Q: What does WC give for cubic TaCo2 (No. 227) (ferromagnetic)?
A: The energy of formation is -0.23 eV per atom.

Task: estimate the r²SCAN+rVV10 result for HgPdSe2 (P42/mmc).
Answer: volume 25.1 Å³ per atom

Task: estimate the LDA result for monoclinic InB3Sb2As2 (No. 8).
Answer: volume 18.4 Å³ per atom

Task: estimate the r²SCAN+rVV10 with HSE06 band edges result for the YB2(10-11)/InP(110) contact (remark: this method failed a lab check: a barrier's change between two metals on one substrate).
Answer: electron barrier 0.344 eV and hole barrier 1.04 eV

Task: estimate the r²SCAN+SOC result for Ni3VTe2Se2 (Cmm2).
Answer: orbital moments (spins along c, V) -0.022 μB

Task: estimate the r²SCAN+rVV10 result for Ba8RhPt3 (R-3m).
Answer: permittivity at 633 nm (ε1) 1.4 and permittivity at 633 nm (ε2) 8.7

Q: What does B3LYP give for monoclinic RbBiGeS4 (No. 14) (remark: it relaxed far from the starting structure)?
A: The theoretical least direct gap is 3.61 eV.

Task: estimate the r²SCAN+rVV10 result for amorphous gallium-oxygen (40 at.% Ga and 60 at.% O) (remark: a learned potential made the glass).
Answer: density 5.35 g/cm³